Simulation summary

Compound & Space group & System & experimental value & Method & Remark & Result \\
\hline
KCdIrH6 & F-43m & - & - & N12 & - & mean electronic dielectric constant ε_∞ 5.009; mean long-wavelength refractive index 2.238; birefringence n_∥ − n_⊥ relative to the optic axis 0.000 \\
hexagonal barium bromide & - & - & BaBr2 (Pnma): refractive index = 1.793 (at 589 nm) & r2SCAN+D3(BJ)-ATM & - & mean electronic dielectric constant ε_∞ 3.489; mean long-wavelength refractive index 1.868; birefringence n_∥ − n_⊥ relative to the optic axis -0.025 \\
LiC2HO2 & P-1 & -1.5% uniaxial deformation along [100] & - & r2SCAN+D3(BJ) & - & mean electronic dielectric constant ε_∞ 2.675; mean long-wavelength refractive index 1.636 \\
Ca2Y2AgAuTe6 & Amm2 & +1% (001) biaxial strain & - & r2SCAN & doubtful & mean electronic dielectric constant ε_∞ 8.870; mean long-wavelength refractive index 2.978 \\
tetragonal potassium azide & I4/mcm & -3% uniaxial deformation along [100] & unstrained KN3 (I4/mcm): electronic permittivity = 2.3 & LDA & - & mean electronic dielectric constant ε_∞ 2.628; mean long-wavelength refractive index 1.621 \\
AgAcPb2Se4 & I4/mmm & - & - & r2SCAN & doubtful & mean electronic dielectric constant ε_∞ 11.81; mean long-wavelength refractive index 3.436 \\
Ba2BiSbO6 & C2/m & +2% uniaxial deformation along [100] & - & PBEsol & - & mean electronic dielectric constant ε_∞ 5.541; mean long-wavelength refractive index 2.354 \\
LaAgO3 & Ama2 & - & - & r2SCAN & - & mean electronic dielectric constant ε_∞ 6.031; mean long-wavelength refractive index 2.456 \\
CsH2As & Amm2 & - & - & LDA & - & mean electronic dielectric constant ε_∞ 4.235; mean long-wavelength refractive index 2.058 \\
SrAs2Se4 & P1 & - & - & r2SCAN & - & mean electronic dielectric constant ε_∞ 7.320; mean long-wavelength refractive index 2.705 \\
BaLaScHfO6 & R3 & - & - & r2SCAN & - & mean electronic dielectric constant ε_∞ 4.124; mean long-wavelength refractive index 2.031; birefringence n_∥ − n_⊥ relative to the optic axis -0.037 \\
Li2CdGeBr6 & R3 & using the Li2CdSnBr6 cell parameters & - & LDA & - & mean electronic dielectric constant ε_∞ 4.822; mean long-wavelength refractive index 2.196; birefringence n_∥ − n_⊥ relative to the optic axis 0.030 \\